DFT results

| formula | symmetry | functional | remark | result |
|---|---|---|---|---|
| domeykite (Cu$_3$As) | - | PBEsol | - | volume of the unit cell 857.6 Å³; number of formula units Z 16 |
| ordered Ga$_{0.5}$Al$_{0.5}$P | P3m1, no. 156 | LDA | - | unit cell volume 160.6 Å³; number of atoms in the cell 8 |
| LiInPaBr6 | P-31c | r²SCAN+rVV10 | - | conventional cell volume (Z = 2) 610.6 Å³ |
| CH$_3$OSCl | P2$_1$/c, no. 14 | r²SCAN+D4 | - | volume of the conventional unit cell 375.2 Å³; number of formula units Z 4 |
| CuGa$_2$AsTe$_2$ | I$\bar{4}$m2, no. 119 | PET-MAD-S 1.6 (machine-learned potential) | - | cell volume V 310.5 Å³; number of atoms in the cell 12; volume per atom 25.88 Å³ |
| Hf$_6$C$_5$H | C2/m, no. 12 | r2SCAN | - | cell volume (Z = 2) 300.0 Å³; volume per atom 12.50 Å³ |
| K3BiPu3Se8 | R-3m | r²SCAN+rVV10 | - | unit cell volume (hexagonal axes) 1404 Å³; number of atoms in the cell 45 |
| half-Heusler MgAuSn | F-43m | PBEsol | - | volume of the conventional unit cell 264.5 Å³; number of atoms in the cell 12 |
| Cd$_2$GeS$_4$ | I$\bar{4}$, no. 82 | r2SCAN | - | conventional cell volume (Z = 2) 335.3 Å³ |
| GeTi$_3$C$_3$Sn | Amm2, no. 38 | PBEsol | - | unit cell volume 253.4 Å³; number of formula units Z 2 |
| MgZn$_3$Se$_2$Te$_2$ | Cmm2, no. 35 | PET-MAD-S 1.6 (machine-learned potential) | - | unit-cell volume 425.0 Å³; number of formula units Z 2; volume per atom 26.56 Å³ |
| CoNi3Ge2Si2 | Pm | AM05 | - | cell volume V 98.81 Å³; number of atoms in the cell 8 |
| InAlPSb | P3m1, no. 156 | PBEsol | - | volume of the unit cell 216.6 Å³; number of formula units Z 2 |
| NaAlSe$_2$ | R$\bar{3}$m, no. 166 | MS-B86bl | - | unit cell volume (hexagonal axes, Z = 3) 258.8 Å³ |
| Cs$_2$Pd$_3$S$_4$ | Fmmm, no. 69 | r2SCAN | - | cell volume (Z = 4) 972.8 Å³ |
| Ti$_4$AgGa$_3$ | P4/mmm, no. 123 | SCAN+rVV10 | doubtful: the cell may not be fully relaxed | volume of the unit cell (8 atoms) 124.1 Å³ |